First-principles data

UNBr (space group P4/nmm), neutral Br vacancy, Br-rich / r2SCAN+rVV10 / formation energy before geometry optimization 3.58 eV
Ti4PdAg3 (space group P4/mmm, No. 123), cell parameters taken from Sc4PdAg3 / AM05 / theoretical bandgap 0.00 eV